DFT results

Cs₆Co₂O₅ (space group No. 136) | PBE+U | net moment: 0.00 μB/formula unit
WGeAs (space group No. 12) | r²SCAN+rVV10 | net moment: 0.00 μB/formula unit
YBO₂Se (space group No. 36) | r2SCAN | net moment: 0.00 μB/formula unit
Mo4O7F (space group P1) | r2SCAN | net moment: 0.00 μB/formula unit
WP₂O₇ (space group No. 205) | r²SCAN+U | net moment: 0.00 μB/formula unit
Pt₂NiCu (space group No. 187) | PBE (remark: another spin order may be lower) | net moment: 1.08 μB/formula unit
LaCeSbBr₂ (space group No. 156) | r²SCAN+rVV10 | net moment: 1.22 μB/formula unit
SrCaRu₂O₆ (space group No. 121) | optB88-vdW (remark: another spin order may be lower) | net moment: 3.59 μB/formula unit
chalcopyrite BeSiN2 (space group I-42d) | r2SCAN | net moment: 0.00 μB/formula unit
BaSn₃ (space group No. 194) | r2SCAN | net moment: 0.00 μB/formula unit
Ca₂NpVO₆ (space group No. 14) | r2SCAN | net moment: 4.0 μB/formula unit
Ti₃Au₅ (space group No. 123) | r2SCAN | net moment: 2.40 μB/formula unit